Simulation summary

Crystal; Theory; Distance to the next valence band of its spin [eV]
cubic Co3O4; r²SCAN+U; 0.00